Mg<sub>7</sub>TiV<sub>8</sub>O<sub>16</sub> in P-1, no. 2; HSE06 hybrid DFT; unit cell volume (Z = 1) 309.1 Å³; volume per atom 9.660 Å³
PtZn in C2/m; DFT (PBE); unit cell volume 58.48 Å³; number of atoms in the cell 4
SrY in Cmmm, no. 65; PBEsol+U; unit cell volume (Z = 2) 152.5 Å³
GaGeSbSe<sub>4</sub> in I-4m2, no. 119; DFT-LDA; unit cell volume (Z = 2) 319.0 Å³